DFT results

Compound  Symmetry  Method  Result
ZrSi2O6  C222  MACE-MPA-0+D3(BJ) (machine-learned potential)  cell volume (Z = 2) 310.6 Å³; volume per atom 17.25 Å³
GaAg  Pm$\bar{3}$m, no. 221  r2SCAN  cell volume (Z = 1) 34.77 Å³
SrB$_{2}$S$_{4}$  Cccm, no. 66  PBEsol  cell volume 529.8 Å³; number of atoms in the cell 28
CoGaGeO$_{5}$  Pnnm, no. 58  r2SCAN+U  cell volume 372.8 Å³; number of formula units Z 4
LaPd$_{2}$In  P6$_{3}$/mmc, no. 194  SevenNet-l3i5 (machine-learned potential)  cell volume 179.5 Å³; number of formula units Z 2
CsRb$_{4}$CuSb$_{2}$  R$\bar{3}$m, no. 166  vdW-DF-cx  cell volume (hexagonal axes, 24 atoms) 945.2 Å³
Sr$_{2}$Ir$_{5}$B$_{4}$  Fmmm, no. 69  r2SCAN  cell volume 634.9 Å³; number of atoms in the cell 44; volume per atom 14.43 Å³
Ta$_{3}$Mo$_{2}$CrN$_{6}$  P3m1, no. 156  PET-OMat-S (machine-learned potential)  cell volume (12 atoms) 123.2 Å³
monoclinic Rb3KZn2SnPb  Pm, no. 6  HSE06  cell volume (8 atoms) 320.3 Å³
HfTaVC$_{2}$  R3m, no. 160  SevenNet-0 (machine-learned potential)  cell volume (hexagonal axes) 192.0 Å³; number of formula units Z 3; volume per atom 12.80 Å³
YZr$_{2}$Ti$_{2}$  P4/mbm, no. 127  r2SCAN  cell volume 228.6 Å³; number of formula units Z 2
MgAg$_{3}$Au  Cmcm, no. 63  r2SCAN  cell volume (Z = 4) 346.2 Å³; volume per atom 17.31 Å³
Ta$_{2}$WTi$_{2}$C$_{5}$  P3m1, no. 156  r2SCAN  cell volume 109.7 Å³; number of atoms in the cell 10; volume per atom 10.97 Å³
Ga3Al2P5  R3m  PBE  cell volume (hexagonal axes) 625.6 Å³; number of atoms in the cell 30
CoIr5  P-62m  r2SCAN  cell volume (6 atoms) 82.74 Å³; volume per atom 13.79 Å³
LiCuSi  P$\bar{6}$2m, no. 189  PBEsol  cell volume 123.2 Å³; number of atoms in the cell 9; volume per atom 13.69 Å³